{"formula": "tetragonal Br4 Cu1 In1", "sg": "I-4, #82", "xc": "HSE", "cell volume V (12 atoms) [Å³]": 421.9, "volume per atom [Å³]": 35.16}